Calculated properties

* MgAl(HPO4)(PO4)·2H2O [P21]: a learned potential, harmonic, on a structure that the potential relaxed and DFT didn't ω<sub>upper</sub>/ω<sub>lower</sub> of the lowest phonon gap (MLIP, 1 if none) 1.03, zero-point energy from a machine-learned potential 154.3 meV per atom, vibrational entropy at 298 K from a machine-learning potential 249 J/(mol K)
* FeTaAs [P-62m, hexagonal]: PBEsol+DMFT electronic specific-heat coefficient γ 19.122 mJ/(mol K²)
* Y<sub>3</sub>Ca [P-6m2, hexagonal]: r2SCAN meta-GGA energy above hull (E<sub>hull</sub>) 39 meV per atom, E<sub>coh</sub> per atom 3.57 eV/atom, density of states at the Fermi energy 0.72 per eV per atom, bare electronic specific heat coefficient γ 6.80 mJ/(mol K²), D<sub>calc</sub> 3.61 g/cm3
* Ba<sub>2</sub>PI [R-3m, rhombohedral], element: Ba: r²SCAN+rVV10, harmonic first phonon band gap edge ratio from r2SCAN (upper/lower, 1 when there is no gap) 1.25, r2SCAN-calculated energy of zero-point motion 19.4 meV per atom, DFT (r2SCAN) vibrational entropy at T = 298 K 184.8 J/(mol K), average vibrational frequency of Ba (r2SCAN) 83 cm⁻¹, ⟨F⟩_Ba (r²SCAN) 63 N/m, RMS displacement of Ba along one axis at 0 K (r2SCAN) 0.0415 angstrom
* a-Ta<sub>0.4</sub>Hf<sub>0.28</sub>Al<sub>0.16</sub>Zr<sub>0.16</sub>O<sub>2.12</sub>: r²SCAN+rVV10 (remark: a learned potential made the glass) S<sub>vib</sub> at room temperature 2.29 k_B per atom, zero-point vibrational energy (ZPVE) 73.0 meV per atom
* BiK<sub>3</sub>Te<sub>3</sub> [P2<sub>1</sub>3, cubic]: r²SCAN+rVV10 heat capacity at constant volume (50 K) 103.6 J/(mol K), heat capacity at constant volume (100 K) 149.8 J/(mol K), heat capacity at constant volume (200 K) 167.3 J/(mol K), heat capacity at constant volume (298 K) 171.5 J/(mol K), heat capacity at constant volume (600 K) 173.6 J/(mol K), heat capacity at constant volume (1000 K) 174.3 J/(mol K)
* Pt<sub>5</sub>Sr [P6/mmm, hexagonal]: r2SCAN meta-GGA energy above hull (E<sub>hull</sub>) 0.0 meV per atom, E<sub>coh</sub> per atom 5.63 eV/atom, density of states at the Fermi energy 0.50 per eV per atom, bare electronic specific heat coefficient γ 7.08 mJ/(mol K²), D<sub>calc</sub> 15.75 g/cm3, formation energy per atom including spin-orbit coupling -0.573 eV/atom; vs expt.: density = 16.14 g/cm³ (Cu5Ca type)
* La<sub>3</sub>Sb<sub>5</sub>O<sub>12</sub> [I-43m, cubic]: r2SCAN meta-GGA heat capacity at constant volume (50 K) 98 J/(mol K), heat capacity at constant volume (100 K) 214 J/(mol K), heat capacity at constant volume (200 K) 348 J/(mol K), heat capacity at constant volume (298 K) 412 J/(mol K), heat capacity at constant volume (600 K) 472 J/(mol K), heat capacity at constant volume (1000 K) 488 J/(mol K)
* VTiSi [P4/nmm, tetragonal]: PBEsol+DMFT electronic specific-heat coefficient γ 5.211 mJ/(mol K²)
* RhCuAg<sub>2</sub>Co<sub>2</sub> [C2/m, monoclinic]: PBEsol+DMFT electronic specific-heat coefficient γ 127.98 mJ/(mol K²)
* MgTi2O4 [I41/a]: r²SCAN+U vibrational entropy at 50 K 2.8 J/(mol K), vibrational entropy at 100 K 16.8 J/(mol K), vibrational entropy at 200 K 63.0 J/(mol K), vibrational entropy at 298 K 108.5 J/(mol K), vibrational entropy at 600 K 212.8 J/(mol K), vibrational entropy at 1000 K 297.5 J/(mol K)
* MoSe<sub>2</sub> [C2/m, monoclinic], P = 2 GPa: PBEsol+DMFT electronic specific-heat coefficient γ 1.647 mJ/(mol K²)
* AlAu<sub>2</sub>Zr<sub>3</sub> [Fd-3m, cubic]: r2SCAN meta-GGA energy above hull (E<sub>hull</sub>) 70 meV per atom, E<sub>coh</sub> per atom 5.11 eV/atom, density of states at the Fermi energy 0.69 per eV per atom, bare electronic specific heat coefficient γ 9.84 mJ/(mol K²), D<sub>calc</sub> 9.77 g/cm3, formation energy per atom including spin-orbit coupling -0.555 eV/atom
* ScMg2Ag3 [P4/mmm]: r2SCAN meta-GGA energy above hull (E<sub>hull</sub>) 19 meV per atom, E<sub>coh</sub> per atom 2.90 eV/atom, density of states at the Fermi energy 0.47 per eV per atom, bare electronic specific heat coefficient γ 6.66 mJ/(mol K²), D<sub>calc</sub> 6.17 g/cm3
* Zr2Nb2B3 [C2/m]: PBEsol+DMFT electronic specific-heat coefficient γ 7.665 mJ/(mol K²)
* monoclinic erbium oxyhydroxide (ErO(OH)): r2SCAN meta-GGA heat capacity at constant volume (50 K) 10.8 J/(mol K), heat capacity at constant volume (100 K) 28.8 J/(mol K), heat capacity at constant volume (200 K) 56.0 J/(mol K), heat capacity at constant volume (298 K) 70.4 J/(mol K), heat capacity at constant volume (600 K) 84.8 J/(mol K), heat capacity at constant volume (1000 K) 90.0 J/(mol K)
* Zn<sub>2</sub>SiAs<sub>3</sub> [Imm2, orthorhombic]: r2SCAN meta-GGA energy above hull (E<sub>hull</sub>) 54 meV per atom, E<sub>coh</sub> per atom 2.91 eV/atom, density of states at the Fermi energy 0.19 per eV per atom, bare electronic specific heat coefficient γ 2.64 mJ/(mol K²), D<sub>calc</sub> 4.93 g/cm3
* La12Ir6Sn [Im-3]: r2SCAN meta-GGA energy above hull (E<sub>hull</sub>) 65 meV per atom, E<sub>coh</sub> per atom 5.59 eV/atom, density of states at the Fermi energy 0.49 per eV per atom, bare electronic specific heat coefficient γ 21.7 mJ/(mol K²), D<sub>calc</sub> 8.58 g/cm3, formation energy per atom including spin-orbit coupling -0.661 eV/atom
* MoTa<sub>7</sub> [P4/mmm, tetragonal]: PBEsol+DMFT electronic specific-heat coefficient γ 22.000 mJ/(mol K²)
* Rh<sub>3</sub>S<sub>8</sub> [R-3, rhombohedral]: r2SCAN meta-GGA energy above hull (E<sub>hull</sub>) 0.0 meV per atom, E<sub>coh</sub> per atom 4.12 eV/atom, density of states at the Fermi energy 0.41 per eV per atom, bare electronic specific heat coefficient γ 10.6 mJ/(mol K²), D<sub>calc</sub> 5.11 g/cm3
* Al<sub>3</sub>Co<sub>4</sub>Ni<sub>2</sub> [P-3m1, trigonal], in the unit cell of Ti<sub>2</sub>Co<sub>4</sub>Al<sub>3</sub>: PBEsol+DMFT electronic specific-heat coefficient γ 96.75 mJ/(mol K²)
* Zn<sub>9</sub>Au<sub>4</sub>Ag<sub>2</sub> [P-3m1, trigonal]: r2SCAN meta-GGA energy above hull (E<sub>hull</sub>) 53 meV per atom, E<sub>coh</sub> per atom 2.30 eV/atom, density of states at the Fermi energy 0.18 per eV per atom, bare electronic specific heat coefficient γ 6.1 mJ/(mol K²), D<sub>calc</sub> 11.23 g/cm3, formation energy per atom including spin-orbit coupling -0.129 eV/atom
* Zr3Zn3N [Fd-3m]: r2SCAN meta-GGA heat capacity at constant pressure (T = 300 K) 164.5 J/(mol K), specific heat c at room temperature 0.340 J g⁻¹ K⁻¹, molar electronic heat capacity C<sub>e</sub> 2.8 J/(mol K)
* Y<sub>4</sub>GaCBi [Cmcm, orthorhombic]: r2SCAN meta-GGA energy above hull (E<sub>hull</sub>) 27 meV per atom, E<sub>coh</sub> per atom 4.91 eV/atom, density of states at the Fermi energy 0.12 per eV per atom, bare electronic specific heat coefficient γ 1.96 mJ/(mol K²), D<sub>calc</sub> 5.99 g/cm3, formation energy per atom including spin-orbit coupling -0.720 eV/atom